Ag2F3 (C2/c, monoclinic) by r²SCAN -> hole eff. mass (15° from c) 2.4 m0, mh* along b 2.5 m0, mh at 15° to the (100) plane normal 11 m0
Na3As (P63cm, hexagonal) by r²SCAN -> effective hole mass parallel to the ab plane 1.4 m0, m*h,∥c 5.0 m0
Ca2P6O17 (P21, monoclinic) by r²SCAN -> hole mass 4° off the a-axis 4.0 m0, hole mass 4° off the ab-plane normal 14 m0
KH2SCl (Pmma, orthorhombic) by r2SCAN+rVV10 -> m*h,a 0.98 m0, m*h,∥c 6.9 m0, mh* along b 32 m0
RbNaTeF6 (P312, trigonal) by r²SCAN -> effective hole mass parallel to the ab plane 12 m0, m*h,∥c 38 m0
LaSb3O9 (Cmcm, orthorhombic) by r²SCAN -> mh* along b 1.5 m0, m*h,a 1.5 m0, m*h,∥c 29 m0
Mg3Ti9O20 (P1, triclinic) by r2SCAN+U -> hole eff. mass (10° from c) 16 m0, mh at 15° to the (100) plane normal 47 m0
C10H8O6Zn (C2/c, monoclinic) by r2SCAN+rVV10 -> m*h (20° off [101]) 6.7 m0, mh* along b 14 m0, m*h (23° off [10−1]) 17 m0
Bi2ZrS5 (Cmcm, orthorhombic) by r2SCAN+rVV10 -> m*h,a 0.38 m0, m*h,∥c 0.66 m0, mh* along b 4.0 m0
TmSI (Pmmn, orthorhombic) by r2SCAN+rVV10 -> m*h,a 0.51 m0, m*h,∥c 0.86 m0, mh* along b 1.2 m0
Cs2K5O2Br3 (I4/mmm, tetragonal) by r2SCAN+rVV10 -> effective hole mass parallel to the ab plane 1.7 m0, m*h,∥c 26 m0
SnH2F2 (P21, monoclinic) by r2SCAN+rVV10 -> m*h (9° off [101]) 0.93 m0, mh* along b 1.6 m0, [10−1] hole mass 4.3 m0